First-principles data

r2SCAN + SOC gives holes in Zr3Ni4Ge4 (space group Immm) (remark: The undoped crystal's own electrons and holes change the coefficient by 10 μV/K or more up to 10²⁰ per cm³ at 300 K, up to 10²¹ at 600 K and up to 10²¹ at 900 K, and the second set's often at heavier doping and lower temperature too. Those values hang on the overlap, and on giving electrons and holes the same relaxation time. HSE06 gives these bands no gap) a maximum S²σ/τ at 300 K of 3.6 ×10¹⁰ W/(m K² s), a maximum S²σ/τ at 600 K of 5.5 ×10¹⁰ W/(m K² s) and a maximum S²σ/τ at 900 K of 3.4 ×10¹⁰ W/(m K² s). r2SCAN + SOC gives p-type transport in TiPtSr2O6 (space group I4/m) (remark: The undoped crystal's own electrons and holes change the coefficient by 10 μV/K or more up to 10¹⁸ per cm³ at 900 K, and the second set's often at heavier doping and lower temperature too. Those values hang on the gap, and on giving electrons and holes the same relaxation time. r2SCAN usually makes a gap too narrow. HSE06 gives these bands a gap of 2.48 eV) a maximum S²σ/τ at 300 K of 20 ×10¹⁰ W/(m K² s), a maximum S²σ/τ at 600 K of 36 ×10¹⁰ W/(m K² s) and a maximum S²σ/τ at 900 K of 44 ×10¹⁰ W/(m K² s). HSE06 + SOC predicts that p-type transport in RhInO3 perovskite has a maximum S²σ/τ at 300 K of 27 ×10¹⁰ W/(m K² s), a maximum S²σ/τ at 600 K of 42 ×10¹⁰ W/(m K² s) and a maximum S²σ/τ at 900 K of 47 ×10¹⁰ W/(m K² s). HSE06 + SOC gives conduction-band electrons in AuNaSe2 (space group P21/c) a maximum S²σ/τ at 300 K of 20 ×10¹⁰ W/(m K² s), a maximum S²σ/τ at 600 K of 36 ×10¹⁰ W/(m K² s) and a maximum S²σ/τ at 900 K of 42 ×10¹⁰ W/(m K² s). r2SCAN + SOC predicts that conduction-band electrons in magnesium dititanate (MgTi2O5) (space group Cmc21) has a maximum S²σ/τ at 300 K of 13 ×10¹⁰ W/(m K² s), a maximum S²σ/τ at 600 K of 25 ×10¹⁰ W/(m K² s) and a maximum S²σ/τ at 900 K of 31 ×10¹⁰ W/(m K² s). r2SCAN + SOC predicts that electrons in CaSc2O4 (space group Fd-3m) has a maximum S²σ/τ at 300 K of 7.6 ×10¹⁰ W/(m K² s), a maximum S²σ/τ at 600 K of 22 ×10¹⁰ W/(m K² s) and a maximum S²σ/τ at 900 K of 38 ×10¹⁰ W/(m K² s). HSE06 + SOC gives conduction-band electrons in NaRbO (space group P4/nmm) a maximum S²σ/τ at 300 K of 2.4 ×10¹⁰ W/(m K² s), a maximum S²σ/τ at 600 K of 6.8 ×10¹⁰ W/(m K² s) and a maximum S²σ/τ at 900 K of 12 ×10¹⁰ W/(m K² s). HSE06 + SOC predicts that p-type transport in C2H10Li2N2O8S2 (space group C2/c) (remark: The holes are so heavy that they may hop rather than move in bands, which the calculation assumes) has a maximum S²σ/τ at 300 K of 5.4 ×10¹⁰ W/(m K² s), a maximum S²σ/τ at 600 K of 6.4 ×10¹⁰ W/(m K² s) and a maximum S²σ/τ at 900 K of 6.4 ×10¹⁰ W/(m K² s). r2SCAN + SOC gives conduction-band electrons in beta-antimony(III,V) oxide a maximum S²σ/τ at 300 K of 7.9 ×10¹⁰ W/(m K² s), a maximum S²σ/τ at 600 K of 18 ×10¹⁰ W/(m K² s) and a maximum S²σ/τ at 900 K of 28 ×10¹⁰ W/(m K² s). HSE06 + SOC predicts that electrons in Cu2InAlTe4 (space group I-42m) has a maximum S²σ/τ at 300 K of 5.1 ×10¹⁰ W/(m K² s), a maximum S²σ/τ at 600 K of 15 ×10¹⁰ W/(m K² s) and a maximum S²σ/τ at 900 K of 29 ×10¹⁰ W/(m K² s). HSE06 + SOC predicts that p-type transport in InMg2BiO6 (space group R3) has a maximum S²σ/τ at 300 K of 28 ×10¹⁰ W/(m K² s), a maximum S²σ/τ at 600 K of 37 ×10¹⁰ W/(m K² s) and a maximum S²σ/τ at 900 K of 37 ×10¹⁰ W/(m K² s). HSE06 + SOC gives conduction-band electrons in LaBN2 (space group P-1) a maximum S²σ/τ at 300 K of 8.5 ×10¹⁰ W/(m K² s), a maximum S²σ/τ at 600 K of 20 ×10¹⁰ W/(m K² s) and a maximum S²σ/τ at 900 K of 24 ×10¹⁰ W/(m K² s). r2SCAN + SOC gives conduction-band electrons in Ag3LiO2 (space group Ibam) (remark: The undoped crystal's own electrons and holes change the coefficient by 10 μV/K or more up to 10¹⁸ per cm³ at 900 K, and the second set's often at heavier doping and lower temperature too. Those values hang on the gap, and on giving electrons and holes the same relaxation time. r2SCAN usually makes a gap too narrow. HSE06 gives these bands a gap of 1.83 eV) a maximum S²σ/τ at 300 K of 4.6 ×10¹⁰ W/(m K² s), a maximum S²σ/τ at 600 K of 12 ×10¹⁰ W/(m K² s) and a maximum S²σ/τ at 900 K of 22 ×10¹⁰ W/(m K² s). HSE06 + SOC predicts that conduction-band electrons in α-magnesium sulphate has a maximum S²σ/τ at 300 K of 2.9 ×10¹⁰ W/(m K² s), a maximum S²σ/τ at 600 K of 8.2 ×10¹⁰ W/(m K² s) and a maximum S²σ/τ at 900 K of 15 ×10¹⁰ W/(m K² s). HSE06 + SOC predicts that conduction-band electrons in ZrMg6S8 (space group Fm-3m) has a maximum S²σ/τ at 300 K of 28 ×10¹⁰ W/(m K² s), a maximum S²σ/τ at 600 K of 51 ×10¹⁰ W/(m K² s) and a maximum S²σ/τ at 900 K of 66 ×10¹⁰ W/(m K² s). HSE06 + SOC predicts that p-type transport in K2NiF4-type dicalcium germanate has a maximum S²σ/τ at 300 K of 14 ×10¹⁰ W/(m K² s), a maximum S²σ/τ at 600 K of 31 ×10¹⁰ W/(m K² s) and a maximum S²σ/τ at 900 K of 44 ×10¹⁰ W/(m K² s). HSE06 + SOC predicts that p-type transport in Cu3La3Sb4 (space group I-43d) has a maximum S²σ/τ at 300 K of 8.9 ×10¹⁰ W/(m K² s), a maximum S²σ/τ at 600 K of 21 ×10¹⁰ W/(m K² s) and a maximum S²σ/τ at 900 K of 34 ×10¹⁰ W/(m K² s). r2SCAN + SOC predicts that holes in CaGa2P2 (space group P63/mmc) (remark: The undoped crystal's own electrons and holes change the coefficient by 10 μV/K or more up to 10¹⁸ per cm³ at 600 K and up to 10¹⁹ at 900 K, and the second set's often at heavier doping and lower temperature too. Those values hang on the gap, and on giving electrons and holes the same relaxation time. r2SCAN usually makes a gap too narrow. HSE06 gives these bands a gap of 0.76 eV) has a maximum S²σ/τ at 300 K of 2.3 ×10¹⁰ W/(m K² s), a maximum S²σ/τ at 600 K of 6.3 ×10¹⁰ W/(m K² s) and a maximum S²σ/τ at 900 K of 11 ×10¹⁰ W/(m K² s). r2SCAN + SOC predicts that p-type transport in fluorite calcium difluoride has a maximum S²σ/τ at 300 K of 39 ×10¹⁰ W/(m K² s), a maximum S²σ/τ at 600 K of 76 ×10¹⁰ W/(m K² s) and a maximum S²σ/τ at 900 K of 99 ×10¹⁰ W/(m K² s). r2SCAN + SOC gives p-type transport in disodium diselenide (Na2Se2) (space group P63/mmc) (remark: The undoped crystal's own electrons and holes change the coefficient by 10 μV/K or more up to 10¹⁸ per cm³ at 600 K and up to 10¹⁹ at 900 K, and the second set's often at heavier doping and lower temperature too. Those values, of which some even have their sign reversed, hang on the gap, and on giving electrons and holes the same relaxation time. r2SCAN usually makes a gap too narrow. HSE06 gives these bands a gap of 1.27 eV) a maximum S²σ/τ at 300 K of 14 ×10¹⁰ W/(m K² s), a maximum S²σ/τ at 600 K of 38 ×10¹⁰ W/(m K² s) and a maximum S²σ/τ at 900 K of 55 ×10¹⁰ W/(m K² s). r2SCAN + SOC predicts that holes in CdI2-type MgI2 (space group P-3m1) has a maximum S²σ/τ at 300 K of 9.1 ×10¹⁰ W/(m K² s), a maximum S²σ/τ at 600 K of 24 ×10¹⁰ W/(m K² s) and a maximum S²σ/τ at 900 K of 38 ×10¹⁰ W/(m K² s). r2SCAN + SOC gives p-type transport in cubic lanthanum(III) oxide (space group Ia-3) a maximum S²σ/τ at 300 K of 3.7 ×10¹⁰ W/(m K² s) and a maximum S²σ/τ at 600 K of 5.2 ×10¹⁰ W/(m K² s). HSE06 + SOC predicts that conduction-band electrons in ZrCuAgTe3 (space group C2/m) has a maximum S²σ/τ at 300 K of 12 ×10¹⁰ W/(m K² s), a maximum S²σ/τ at 600 K of 20 ×10¹⁰ W/(m K² s) and a maximum S²σ/τ at 900 K of 27 ×10¹⁰ W/(m K² s). r2SCAN + SOC gives holes in Mg2Si (space group Pnma) (remark: The undoped crystal's own electrons and holes change the coefficient by 10 μV/K or more up to 10²¹ per cm³ at 300 K, up to 10²¹ at 600 K and up to 10²¹ at 900 K, and the second set's often at heavier doping and lower temperature too. Those values hang on the overlap, and on giving electrons and holes the same relaxation time. r2SCAN can close a real gap) a maximum S²σ/τ at 300 K of 3.0 ×10¹⁰ W/(m K² s), a maximum S²σ/τ at 600 K of 9.8 ×10¹⁰ W/(m K² s) and a maximum S²σ/τ at 900 K of 16 ×10¹⁰ W/(m K² s). r2SCAN + SOC predicts that holes in Bi3O4F (space group R-3m) has a maximum S²σ/τ at 300 K of 23 ×10¹⁰ W/(m K² s), a maximum S²σ/τ at 600 K of 37 ×10¹⁰ W/(m K² s) and a maximum S²σ/τ at 900 K of 40 ×10¹⁰ W/(m K² s). HSE06 + SOC predicts that p-type transport in skutterudite cobalt triarsenide has a maximum S²σ/τ at 300 K of 1.3 ×10¹⁰ W/(m K² s), a maximum S²σ/τ at 600 K of 3.8 ×10¹⁰ W/(m K² s) and a maximum S²σ/τ at 900 K of 7.0 ×10¹⁰ W/(m K² s). r2SCAN + SOC gives conduction-band electrons in ZnBa2Sb2 (space group Ibam) (remark: The undoped crystal's own electrons and holes change the coefficient by 10 μV/K or more up to 10¹⁹ per cm³ at 600 K and up to 10²⁰ at 900 K, and the second set's often at heavier doping and lower temperature too. Those values, of which some even have their sign reversed, hang on the gap, and on giving electrons and holes the same relaxation time. r2SCAN usually makes a gap too narrow. HSE06 gives these bands a gap of 0.58 eV) a maximum S²σ/τ at 300 K of 7.5 ×10¹⁰ W/(m K² s), a maximum S²σ/τ at 600 K of 24 ×10¹⁰ W/(m K² s) and a maximum S²σ/τ at 900 K of 45 ×10¹⁰ W/(m K² s). r2SCAN + SOC gives conduction-band electrons in tellurium pentoxide (Te2O5) (space group P21) a maximum S²σ/τ at 300 K of 6.7 ×10¹⁰ W/(m K² s), a maximum S²σ/τ at 600 K of 16 ×10¹⁰ W/(m K² s) and a maximum S²σ/τ at 900 K of 24 ×10¹⁰ W/(m K² s). HSE06 + SOC gives p-type transport in ZrOTe (space group P4/nmm) a maximum S²σ/τ at 300 K for abs(S) ≥ 100 μV/K of 7.4 ×10¹⁰ W/(m K² s) and a maximum S²σ/τ at 600 K for abs(S) ≥ 100 μV/K of 42 ×10¹⁰ W/(m K² s). r2SCAN + SOC gives holes in BiSb3Te6 (space group Cm) (remark: The undoped crystal's own electrons and holes change the coefficient by 10 μV/K or more up to 10¹⁸ per cm³ at 300 K, up to 10¹⁹ at 600 K and up to 10²⁰ at 900 K, and the second set's often at heavier doping and lower temperature too. Those values hang on the gap, and on giving electrons and holes the same relaxation time. r2SCAN usually makes a gap too narrow. HSE06 gives these bands a gap of 0.12 eV) a maximum S²σ/τ at 300 K of 21 ×10¹⁰ W/(m K² s), a maximum S²σ/τ at 600 K of 38 ×10¹⁰ W/(m K² s) and a maximum S²σ/τ at 900 K of 47 ×10¹⁰ W/(m K² s). HSE06 hybrid DFT gives electrons in Nd4O4Se3 (space group Amm2) a maximum S²σ/τ at 300 K of 14 ×10¹⁰ W/(m K² s), a maximum S²σ/τ at 600 K of 42 ×10¹⁰ W/(m K² s) and a maximum S²σ/τ at 900 K of 71 ×10¹⁰ W/(m K² s). r2SCAN + SOC gives holes in Hg2CdSeS2 (space group Cmc21) (remark: The undoped crystal's own electrons and holes change the coefficient by 10 μV/K or more up to 10¹⁹ per cm³ at 600 K and up to 10²⁰ at 900 K, and the second set's often at heavier doping and lower temperature too. Those values, of which some even have their sign reversed, hang on the gap, and on giving electrons and holes the same relaxation time. r2SCAN usually makes a gap too narrow. HSE06 gives these bands a gap of 0.79 eV) a maximum S²σ/τ at 300 K of 9.0 ×10¹⁰ W/(m K² s), a maximum S²σ/τ at 600 K of 28 ×10¹⁰ W/(m K² s) and a maximum S²σ/τ at 900 K of 48 ×10¹⁰ W/(m K² s).